[r2SCAN] triclinic CoIrSe6 (P-1): cell volume (8 atoms) = 157.9 Å³, volume per atom = 19.74 Å³
[PBE] BaCdSn2 (Amm2): cell volume (Z = 2) = 286.2 Å³
[r2SCAN+D3] monoclinic Na2ZnGe2S6 (Cc): cell volume = 992.6 Å³, number of formula units Z = 4
[SevenNet-0 (machine-learned potential)] orthorhombic Pb3GeSn2S2Se4 (Amm2): cell volume = 662.1 Å³, number of atoms in the cell = 24, volume per atom = 27.59 Å³
[r2SCANh] Magnéli phase V5O9: cell volume (Z = 2) = 281.7 Å³
[rev-vdW-DF2] tetragonal hafnium dihydride: cell volume = 51.57 Å³, number of atoms in the cell = 6
[SevenNet-0 (machine-learned potential)] tetragonal BaHfRuAs2 (I-4m2): cell volume (Z = 2) = 236.5 Å³, volume per atom = 23.65 Å³
[PBE] monoclinic MgGaTe2I (P2/m): cell volume = 165.9 Å³, number of atoms in the cell = 5, volume per atom = 33.19 Å³
[PBEsol] Mn2Mo3O8 (P63mc): cell volume (26 atoms) = 289.6 Å³, volume per atom = 11.14 Å³
[BLYP] In2BiP (P-4m2): cell volume = 142.1 Å³, number of atoms in the cell = 4, volume per atom = 35.52 Å³
[MACE-MPA-0 (machine-learned potential)] rhombohedral Hf2ZrGeO8 (R3m): cell volume (hexagonal axes) = 382.9 Å³, number of atoms in the cell = 36, volume per atom = 10.64 Å³
[r2SCAN] rhombohedral silver tantalate (R3c): cell volume (hexagonal axes) = 363.3 Å³, number of formula units Z = 6, volume per atom = 12.11 Å³
[PBEsol] hexagonal WVRh6 (P-6m2): cell volume (8 atoms) = 108.4 Å³
[r2SCAN] Ca2C3 (C2/m): cell volume = 145.7 Å³, number of formula units Z = 2, volume per atom = 14.57 Å³
[TPSS] tetragonal Pb2TiSnO6 (I4mm): cell volume (20 atoms) = 261.6 Å³, volume per atom = 13.08 Å³
[AM05] cubic MgZnSi (F-43m): cell volume (Z = 4) = 220.9 Å³